RuRhPt (space group Pmmn) | r2SCAN | energy above hull 28 meV/atom | cohesive energy 5.82 eV/atom | states at Fermi level 1.17 per eV per atom | unenhanced Sommerfeld coefficient 8.31 mJ/(mol K²) | density 15.61 g/cm³ | formation energy with spin-orbit coupling -0.013 eV/atom
Ba2Mn2O5 (space group Imma) | r2SCAN+U | energy above hull 76 meV/atom | states at Fermi level 0.10 per eV per atom | unenhanced Sommerfeld coefficient 2.25 mJ/(mol K²) | density 5.79 g/cm³
orthorhombic BaSr2F8 (space group Immm, no. 71) | r2SCAN | energy above hull 65 meV/atom | cohesive energy 4.55 eV/atom | states at Fermi level 0.63 per eV per atom | unenhanced Sommerfeld coefficient 16.4 mJ/(mol K²) | density 4.75 g/cm³
MgNi4P2 (space group R-3m) | r2SCAN | energy above hull 103 meV/atom | cohesive energy 4.34 eV/atom | states at Fermi level 0.54 per eV per atom | unenhanced Sommerfeld coefficient 8.89 mJ/(mol K²) | density 6.09 g/cm³
trigonal CuRu2O6 (space group P321, no. 150) | r2SCAN | energy above hull 23 meV/atom | cohesive energy 4.70 eV/atom | states at Fermi level 0.22 per eV per atom | unenhanced Sommerfeld coefficient 4.77 mJ/(mol K²) | density 6.68 g/cm³
rhombohedral Nb4W3 (space group R-3m, no. 166) | r2SCAN | energy above hull 6 meV/atom | cohesive energy 7.13 eV/atom | states at Fermi level 0.81 per eV per atom | unenhanced Sommerfeld coefficient 13.30 mJ/(mol K²) | density 12.95 g/cm³ | formation energy with spin-orbit coupling -0.033 eV/atom
Ce2Fe2O3S2 (space group I4/mmm) | r2SCAN | energy above hull 67 meV/atom | cohesive energy 5.83 eV/atom | states at Fermi level 0.67 per eV per atom | unenhanced Sommerfeld coefficient 14.22 mJ/(mol K²) | density 6.05 g/cm³
monoclinic Hf2Co (space group C2/m, no. 12) | r2SCAN | energy above hull 86 meV/atom | cohesive energy 6.01 eV/atom | states at Fermi level 0.72 per eV per atom | unenhanced Sommerfeld coefficient 5.13 mJ/(mol K²) | density 12.78 g/cm³ | formation energy with spin-orbit coupling -0.197 eV/atom
tetragonal Ba2ZnGa3Al4 (space group P-4m2, no. 115) | r2SCAN | energy above hull 18 meV/atom | cohesive energy 3.23 eV/atom | states at Fermi level 0.24 per eV per atom | unenhanced Sommerfeld coefficient 5.7 mJ/(mol K²) | density 4.85 g/cm³
cubic ScMn3C (space group Pm-3m, no. 221) | r2SCAN | energy above hull 160 meV/atom | cohesive energy 4.36 eV/atom | states at Fermi level 0.48 per eV per atom | unenhanced Sommerfeld coefficient 5.70 mJ/(mol K²) | density 5.59 g/cm³
hexagonal LaAg5 (space group P6/mmm, no. 191) | r2SCAN | energy above hull 36 meV/atom | cohesive energy 3.21 eV/atom | states at Fermi level 0.52 per eV per atom | unenhanced Sommerfeld coefficient 7.38 mJ/(mol K²) | density 8.84 g/cm³
orthorhombic Ba2Au6AlGe (space group Immm, no. 71) | r2SCAN | energy above hull 91 meV/atom | cohesive energy 3.76 eV/atom | states at Fermi level 0.30 per eV per atom | unenhanced Sommerfeld coefficient 7.2 mJ/(mol K²) | density 10.27 g/cm³ | formation energy with spin-orbit coupling -0.544 eV/atom
trigonal La3Mg2Al (space group P-3m1, no. 164) | r2SCAN | energy above hull 25 meV/atom | cohesive energy 3.35 eV/atom | states at Fermi level 0.98 per eV per atom | unenhanced Sommerfeld coefficient 13.92 mJ/(mol K²) | density 4.55 g/cm³
orthorhombic ZrNbSi (space group Pnma, no. 62) | r2SCAN | energy above hull 0.0 meV/atom | cohesive energy 6.41 eV/atom | states at Fermi level 0.56 per eV per atom | unenhanced Sommerfeld coefficient 3.99 mJ/(mol K²) | density 6.50 g/cm³
monoclinic Ti6Ni5Ru (space group C2/m, no. 12) | r2SCAN | energy above hull 53 meV/atom | cohesive energy 5.23 eV/atom | states at Fermi level 0.73 per eV per atom | unenhanced Sommerfeld coefficient 20.8 mJ/(mol K²) | density 6.95 g/cm³
orthorhombic Ba4Rh3Cu (space group Pmm2, no. 25) | r2SCAN | energy above hull 29 meV/atom | cohesive energy 3.73 eV/atom | states at Fermi level 0.57 per eV per atom | unenhanced Sommerfeld coefficient 10.72 mJ/(mol K²) | density 6.33 g/cm³
orthorhombic Nb2NiB3 (space group Fmmm, no. 69) | r2SCAN | energy above hull 59 meV/atom | cohesive energy 6.69 eV/atom | states at Fermi level 0.18 per eV per atom | unenhanced Sommerfeld coefficient 2.52 mJ/(mol K²) | density 7.42 g/cm³
K4Ag3Br10 (space group I4/mmm) | r2SCAN+rVV10 | energy above hull 22 meV/atom | cohesive energy 2.75 eV/atom | states at Fermi level 0.29 per eV per atom | unenhanced Sommerfeld coefficient 11.6 mJ/(mol K²) | density 4.06 g/cm³
orthorhombic Ca2YAgAu2In3 (space group Amm2, no. 38) | r2SCAN | energy above hull 8 meV/atom | cohesive energy 3.49 eV/atom | states at Fermi level 0.62 per eV per atom | unenhanced Sommerfeld coefficient 13.14 mJ/(mol K²) | density 8.03 g/cm³ | formation energy with spin-orbit coupling -0.703 eV/atom
AgAu10Ga2 (space group Fmmm) | r2SCAN | energy above hull 79 meV/atom | cohesive energy 3.30 eV/atom | states at Fermi level 0.27 per eV per atom | unenhanced Sommerfeld coefficient 8.2 mJ/(mol K²) | density 14.96 g/cm³ | formation energy with spin-orbit coupling -0.012 eV/atom
Ca2LaS3 (space group Immm) | r2SCAN | energy above hull 58 meV/atom | cohesive energy 5.22 eV/atom | states at Fermi level 0.32 per eV per atom | unenhanced Sommerfeld coefficient 4.50 mJ/(mol K²) | density 3.65 g/cm³
tetragonal Y2CuAu3 (space group P4mm, no. 99) | r2SCAN | energy above hull 55 meV/atom | cohesive energy 4.46 eV/atom | states at Fermi level 0.36 per eV per atom | unenhanced Sommerfeld coefficient 5.10 mJ/(mol K²) | density 11.43 g/cm³ | formation energy with spin-orbit coupling -0.742 eV/atom
orthorhombic TiPd6Cu5 (space group Cmmm, no. 65) | r2SCAN | energy above hull 0.0 meV/atom | cohesive energy 4.36 eV/atom | states at Fermi level 0.34 per eV per atom | unenhanced Sommerfeld coefficient 9.5 mJ/(mol K²) | density 10.29 g/cm³
orthorhombic V12IrSn3 (space group Pmmm, no. 47) | r2SCAN | energy above hull 40 meV/atom | cohesive energy 4.77 eV/atom | states at Fermi level 0.89 per eV per atom | unenhanced Sommerfeld coefficient 33.6 mJ/(mol K²) | density 8.12 g/cm³ | formation energy with spin-orbit coupling -0.214 eV/atom